DFT results

When Na vacancy in Na2Ge3P3 in C2/m (site 4i at 0.17 0 0.36) is calculated with r2SCAN with HSE06 band edges (remark: further charges may be stable), the (0/−) acceptor level above the valence band is 0.25 eV and the (0/−) acceptor level below the conduction band is 1.48 eV. We ran r2SCAN on SrMgAgAu2 in I-4m2 and found that its absorption cross section per unit volume of a small sphere in water from 400 to 700 nm is 34 μm²/μm³ and its absorption cross section per unit volume of a small sphere in water from 700 to 1350 nm is 5.5 μm²/μm³. When C24H38N6O4P2PdS4 in P-1 is calculated with r2SCAN+rVV10, the electron effective mass mn* (density of states) is 7.6 m0, the effective density of states for electrons at room temperature is 5.2e+20 cm^-3, the energy distance from the lowest conduction band to the next is 0.68 eV, the density of states effective mass of holes is 14 m0, the valence band effective density of states Nv at room temperature is 1.3e+21 cm^-3 and the E(VB) − E(VB−1) is 0.18 eV. We ran r2SCAN+U on LuCuO3 in Pnma and found that its G-modulus is 70 GPa and its Young's modulus is 183 GPa.